First-principles data

When monoclinic Cu2Si2AsP3 (C2) (calculated at 600 K) is calculated with DFT (r2SCAN), the force from third-order IFCs as % of that from second-order IFCs at classical thermal displacements is 28, the 4ph percentage of the scattering rate of heat-carrying modes is 13 and the coherence contribution to lattice thermal conductivity in percent is 3.
We ran DFT (r2SCAN) on olivine-type CaYGaO4 (Pnma) (at 600 K) and found that its force from third-order IFCs as % of that from second-order IFCs at classical thermal displacements is 24, its 4ph percentage of the scattering rate of heat-carrying modes is 6 and its coherence contribution to lattice thermal conductivity in percent is 13.
When rhombohedral NaZnHSe (R-3m) (calculated at 300 K) is calculated with DFT (r2SCAN), the force from third-order IFCs as % of that from second-order IFCs at classical thermal displacements is 27.
When tetragonal Nb2NiRuSn2 (I-42d) (calculated at 300 K) is calculated with DFT (r2SCAN), the force from third-order IFCs as % of that from second-order IFCs at classical thermal displacements is 12, the 4ph percentage of the scattering rate of heat-carrying modes is 3 and the coherence contribution to lattice thermal conductivity in percent is 3.
We ran r2SCAN+U on triclinic MnVO(PO4) (P-1) (calculated at 600 K) and found that its force from third-order IFCs as % of that from second-order IFCs at classical thermal displacements is 20, its 4ph percentage of the scattering rate of heat-carrying modes is 11 and its coherence contribution to lattice thermal conductivity in percent is 15.
We ran DFT (r2SCAN) on monoclinic BaSrRhO3 (C2/m) (calculated at 600 K) and found that its force from third-order IFCs as % of that from second-order IFCs at classical thermal displacements is 25, its 4ph percentage of the scattering rate of heat-carrying modes is 11 and its coherence contribution to lattice thermal conductivity in percent is 11.
We ran r2SCAN+rVV10 on Cs2NaBi (P63/mmc) (at 300 K) and found that its force from third-order IFCs as % of that from second-order IFCs at classical thermal displacements is 25, its 4ph percentage of the scattering rate of heat-carrying modes is 18 and its coherence contribution to lattice thermal conductivity in percent is 7.
We ran r2SCAN+U on trigonal FeCrIrO6 (P-31c) (calculated at 300 K) and found that its force from third-order IFCs as % of that from second-order IFCs at classical thermal displacements is 16, its 4ph percentage of the scattering rate of heat-carrying modes is 3 and its coherence contribution to lattice thermal conductivity in percent is 6.